Compound & Space group & Method & Result \\
\hline
Ca3W2N6 & I4/mmm & DFT-r2SCAN & energy above the hull (EAH) 0.0 meV per atom; cohesive energy 5.73 eV atom⁻¹; total DOS at the Fermi energy 0.08 per eV per atom; Sommerfeld parameter γ from the bare DOS at E$_F$ 2.1 mJ/(mol K²); mass density 6.39 g cm⁻³; formation energy per atom including spin-orbit coupling -1.092 eV atom⁻¹ \\
Pd14GaAl & P4/mmm & DFT-r2SCAN & energy above the hull (EAH) 16 meV per atom; cohesive energy 4.28 eV atom⁻¹; total DOS at the Fermi energy 0.98 per eV per atom; Sommerfeld parameter γ from the bare DOS at E$_F$ 37.0 mJ/(mol K²); mass density 11.18 g cm⁻³ \\
Pd$_{14}$ScTe & P4/mmm, tetragonal & DFT-r2SCAN & energy above the hull (EAH) 34 meV per atom; cohesive energy 4.26 eV atom⁻¹; total DOS at the Fermi energy 0.89 per eV per atom; Sommerfeld parameter γ from the bare DOS at E$_F$ 33.8 mJ/(mol K²); mass density 11.14 g cm⁻³; formation energy per atom including spin-orbit coupling -0.275 eV atom⁻¹ \\
Mg$_3$Pd$_4$ & R-3, rhombohedral & DFT-r2SCAN & energy above the hull (EAH) 8 meV per atom; cohesive energy 3.74 eV atom⁻¹; total DOS at the Fermi energy 0.38 per eV per atom; Sommerfeld parameter γ from the bare DOS at E$_F$ 6.16 mJ/(mol K²); mass density 7.64 g cm⁻³ \\
Al$_2$BaZn$_2$ & I4/mmm, tetragonal & DFT-r2SCAN & energy above the hull (EAH) 3 meV per atom; cohesive energy 2.71 eV atom⁻¹; total DOS at the Fermi energy 0.39 per eV per atom; Sommerfeld parameter γ from the bare DOS at E$_F$ 4.60 mJ/(mol K²); mass density 4.82 g cm⁻³ \\
Rh6Zn2B & Fm-3m & DFT-r2SCAN & energy above the hull (EAH) 63 meV per atom; cohesive energy 4.89 eV atom⁻¹; total DOS at the Fermi energy 0.73 per eV per atom; Sommerfeld parameter γ from the bare DOS at E$_F$ 15.48 mJ/(mol K²); mass density 10.59 g cm⁻³ \\
RuTa$_2$Zr & Immm, orthorhombic & DFT-r2SCAN & energy above the hull (EAH) 68 meV per atom; cohesive energy 7.27 eV atom⁻¹; total DOS at the Fermi energy 0.48 per eV per atom; Sommerfeld parameter γ from the bare DOS at E$_F$ 4.48 mJ/(mol K²); mass density 12.98 g cm⁻³; formation energy per atom including spin-orbit coupling -0.302 eV atom⁻¹ \\
Ag$_8$Mg$_2$Sb & C2/m, monoclinic & DFT-r2SCAN & energy above the hull (EAH) 81 meV per atom; cohesive energy 2.69 eV atom⁻¹; total DOS at the Fermi energy 0.29 per eV per atom; Sommerfeld parameter γ from the bare DOS at E$_F$ 7.5 mJ/(mol K²); mass density 8.56 g cm⁻³; formation energy per atom including spin-orbit coupling -0.060 eV atom⁻¹ \\
Au$_3$Sn$_2$ & P-3m1, trigonal & DFT-r2SCAN & energy above the hull (EAH) 57 meV per atom; cohesive energy 3.41 eV atom⁻¹; total DOS at the Fermi energy 0.32 per eV per atom; Sommerfeld parameter γ from the bare DOS at E$_F$ 3.75 mJ/(mol K²); mass density 12.26 g cm⁻³; formation energy per atom including spin-orbit coupling -0.046 eV atom⁻¹ \\
vanadium disulfide (VS2) & P6$_3$/mmc, hexagonal & r²SCAN+rVV10 & energy above the hull (EAH) 22 meV per atom; cohesive energy 4.74 eV atom⁻¹; total DOS at the Fermi energy 0.24 per eV per atom; Sommerfeld parameter γ from the bare DOS at E$_F$ 1.74 mJ/(mol K²); mass density 3.65 g cm⁻³ \\
Nb4BSe5 & C2/m & DFT-r2SCAN & energy above the hull (EAH) 33 meV per atom; cohesive energy 5.43 eV atom⁻¹; total DOS at the Fermi energy 0.21 per eV per atom; Sommerfeld parameter γ from the bare DOS at E$_F$ 4.9 mJ/(mol K²); mass density 6.54 g cm⁻³ \\
In$_3$RuY$_{10}$ & P6$_3$/mmc, hexagonal & DFT-r2SCAN & energy above the hull (EAH) 4 meV per atom; cohesive energy 4.32 eV atom⁻¹; total DOS at the Fermi energy 0.77 per eV per atom; Sommerfeld parameter γ from the bare DOS at E$_F$ 25.3 mJ/(mol K²); mass density 5.48 g cm⁻³ \\
As$_4$Au$_2$Ca$_3$Zn$_2$ & P-3m1, trigonal & DFT-r2SCAN & energy above the hull (EAH) 22 meV per atom; cohesive energy 3.39 eV atom⁻¹; total DOS at the Fermi energy 0.03 per eV per atom; Sommerfeld parameter γ from the bare DOS at E$_F$ 0.8 mJ/(mol K²); mass density 6.49 g cm⁻³; formation energy per atom including spin-orbit coupling -0.893 eV atom⁻¹ \\
Ge$_2$LaRh$_3$ & P6/mmm, hexagonal & DFT-r2SCAN & energy above the hull (EAH) 21 meV per atom; cohesive energy 5.56 eV atom⁻¹; total DOS at the Fermi energy 0.25 per eV per atom; Sommerfeld parameter γ from the bare DOS at E$_F$ 3.60 mJ/(mol K²); mass density 9.38 g cm⁻³ \\
ScNiP2 & P4/nmm & DFT-r2SCAN & energy above the hull (EAH) 102 meV per atom; cohesive energy 4.86 eV atom⁻¹; total DOS at the Fermi energy 0.63 per eV per atom; Sommerfeld parameter γ from the bare DOS at E$_F$ 5.92 mJ/(mol K²); mass density 4.72 g cm⁻³ \\
Hf6Ru5Ir & Immm & DFT-r2SCAN & energy above the hull (EAH) 16 meV per atom; cohesive energy 7.28 eV atom⁻¹; total DOS at the Fermi energy 0.36 per eV per atom; Sommerfeld parameter γ from the bare DOS at E$_F$ 10.2 mJ/(mol K²); mass density 14.47 g cm⁻³; formation energy per atom including spin-orbit coupling -0.890 eV atom⁻¹ \\
CaRu2 & P63/mmc & DFT-r2SCAN & energy above the hull (EAH) 67 meV per atom; cohesive energy 4.82 eV atom⁻¹; total DOS at the Fermi energy 1.14 per eV per atom; Sommerfeld parameter γ from the bare DOS at E$_F$ 8.04 mJ/(mol K²); mass density 7.62 g cm⁻³ \\
SrY$_4$Zn$_5$ & P4/mmm, tetragonal & DFT-r2SCAN & energy above the hull (EAH) 30 meV per atom; cohesive energy 2.90 eV atom⁻¹; total DOS at the Fermi energy 0.83 per eV per atom; Sommerfeld parameter γ from the bare DOS at E$_F$ 19.5 mJ/(mol K²); mass density 5.39 g cm⁻³ \\
AgAu$_4$BaIn$_2$ & R-3m, rhombohedral & DFT-r2SCAN & energy above the hull (EAH) 79 meV per atom; cohesive energy 3.32 eV atom⁻¹; total DOS at the Fermi energy 0.39 per eV per atom; Sommerfeld parameter γ from the bare DOS at E$_F$ 7.28 mJ/(mol K²); mass density 11.26 g cm⁻³; formation energy per atom including spin-orbit coupling -0.386 eV atom⁻¹ \\
BiO$_6$Os$_2$ & C2/c, monoclinic & DFT-r2SCAN & energy above the hull (EAH) 0.0 meV per atom; cohesive energy 5.14 eV atom⁻¹; total DOS at the Fermi energy 0.31 per eV per atom; Sommerfeld parameter γ from the bare DOS at E$_F$ 6.57 mJ/(mol K²); mass density 10.6 g cm⁻³; formation energy per atom including spin-orbit coupling -1.152 eV atom⁻¹ \\
NbPdSe$_5$ & Cmcm, orthorhombic & r²SCAN+rVV10 & energy above the hull (EAH) 15 meV per atom; cohesive energy 4.12 eV atom⁻¹; total DOS at the Fermi energy 0.21 per eV per atom; Sommerfeld parameter γ from the bare DOS at E$_F$ 3.43 mJ/(mol K²); mass density 6.26 g cm⁻³ \\
Pt$_3$Rh$_2$V$_4$ & C2/m, monoclinic & DFT-r2SCAN & energy above the hull (EAH) 111 meV per atom; cohesive energy 5.66 eV atom⁻¹; total DOS at the Fermi energy 0.76 per eV per atom; Sommerfeld parameter γ from the bare DOS at E$_F$ 16.20 mJ/(mol K²); mass density 12.93 g cm⁻³; formation energy per atom including spin-orbit coupling -0.481 eV atom⁻¹ \\
Dy$_2$RhSi$_3$ & P6$_3$/mmc, hexagonal & DFT-r2SCAN & energy above the hull (EAH) 0.0 meV per atom; total DOS at the Fermi energy 0.25 per eV per atom; Sommerfeld parameter γ from the bare DOS at E$_F$ 3.60 mJ/(mol K²); mass density 7.52 g cm⁻³ \\
CoPdRe$_6$ & P-6m2, hexagonal & DFT-r2SCAN & energy above the hull (EAH) 18 meV per atom; cohesive energy 6.78 eV atom⁻¹; total DOS at the Fermi energy 0.51 per eV per atom; Sommerfeld parameter γ from the bare DOS at E$_F$ 9.68 mJ/(mol K²); mass density 18.96 g cm⁻³ \\